compound; space group; functional; remark; result
NbSn3Se7Te; P3m1; r2SCAN+D3(BJ); -; "unit cell volume (Z = 1) 300.5 Å³; volume per atom 25.04 Å³"
LiCuAl; P3m1; DFT-r2SCAN; -; volume of the conventional unit cell (6 atoms) 78.54 Å³
Na₃GdI₂Br₄; C2; r2SCAN+rVV10; -; "conventional cell volume (20 atoms) 661.2 Å³; volume per atom 33.06 Å³"
Ba2Cu2ThTe5; C2/m; DFT-r2SCAN; -; "volume of the conventional unit cell 646.6 Å³; number of formula units Z 2"
CaMn₂F₈; I422; PBE+U; -; "volume of the conventional unit cell 314.4 Å³; number of formula units Z 2"
Zn2SiGeP4; I-4; DFT (LDA); -; "volume of the unit cell (16 atoms) 299.8 Å³; volume per atom 18.74 Å³"
Na₄BaO₃; C2/m; DFT-r2SCAN; -; "unit-cell volume 519.4 Å³; number of atoms in the cell 32"
Ta₄MnS₈; P6₃/mmc; MACE-MPA-0 (machine-learned potential); not the ground state; cell volume V (Z = 2) 477.3 Å³
CsRb₂ScTa₂O₈; P3̄m1; DFT-r2SCAN; -; "volume of the unit cell 255.1 Å³; number of formula units Z 1"
MoPd3; P63/mmc; PET-OMAD-S (machine-learned potential); -; unit-cell volume (Z = 2) 116.6 Å³
Ti6O; P-31m; DFT-r2SCAN; -; "unit cell volume 106.6 Å³; number of atoms in the cell 7"
SrBi₂O₄; I4/mmm; DFT-HSE06; -; "conventional cell volume 261.7 Å³; number of formula units Z 2"
CdPbSSe; R3m; DFT-PBEsol; -; volume of the conventional unit cell (hexagonal axes, 12 atoms) 286.6 Å³
H₃Cu₂O₃Cl; R3̄m; DFT-r2SCAN; -; "unit-cell volume (hexagonal axes, 54 atoms) 566.9 Å³; volume per atom 10.50 Å³"
monoclinic gallium sesquisulfide; -; DFT-PBE; -; unit cell volume (Z = 4) 457.2 Å³
mercuric selenide (HgSe); Pm; r2SCAN+rVV10; -; unit-cell volume (28 atoms) 889.3 Å³